DFT results

r²SCAN gives SrMgO₂ [P4/nmm] a unit cell volume (Z = 2) of 109.3 Å³.
r2SCAN+rVV10 predicts that Ba₂CeS₄ [Pbam] has a volume of the unit cell (Z = 2) of 414.1 Å³ and a volume per atom of 29.58 Å³.
HSE06 gives CdS (cadmium(II) sulfide) [I4/m] a volume of the unit cell (Z = 8) of 486.2 Å³.
PBEsol gives Ga2PSb [P4/mmm] a cell volume (4 atoms) of 80.29 Å³ and a volume per atom of 20.07 Å³.
PBEsol predicts that Ti₂NbAl₃ [Cmmm] has a conventional cell volume (12 atoms) of 191.1 Å³.
PBEsol gives Sr₂ZrPbO₆ [P2₁/c] a unit-cell volume (Z = 2) of 281.5 Å³.
PET-MAD-S 1.6 (machine-learned potential) predicts that K2SiAs2 [Ibam] has a volume of the conventional unit cell (Z = 4) of 593.5 Å³.
PBE gives GeHf3O8 [Cmcm] a unit cell volume (Z = 4) of 574.3 Å³.
HISS gives NpAs (neptunium monoarsenide) [Fm3̄m] a conventional cell volume of 196.2 Å³ and a number of atoms in the cell of 8.
HSE06 gives MnSc₂O₄ [Fd3̄m] a unit cell volume (56 atoms) of 688.8 Å³ and a volume per atom of 12.30 Å³.
r²SCAN gives Mg₂InPaO₆ [R3] a unit cell volume (hexagonal axes, Z = 3) of 366.0 Å³ and a volume per atom of 12.20 Å³.
PBEsol gives Ba₃AlO₄F [I4/mcm] a unit cell volume (36 atoms) of 592.8 Å³.
r²SCAN gives LuSbO3 [Pnma] a conventional cell volume (Z = 4) of 282.2 Å³.
r²SCAN predicts that CaLuB₃O₇ [Cmm2] has a conventional cell volume (48 atoms) of 437.3 Å³.
r²SCAN predicts that Y3Al4 [Immm] has a volume of the conventional unit cell (14 atoms) of 322.7 Å³.
SevenNet-l3i5 (machine-learned potential) gives CeLaTa2S2 [P4mm] a volume of the unit cell (Z = 1) of 143.8 Å³.